First-principles data

Formula  Symmetry  Method  Unit-cell volume (4 atoms) [Å³]
ordered Ga0.5Al0.5P0.5Sb0.5  Pmm2  PET-OMat-S+D3(BJ) (machine-learned potential)  97.24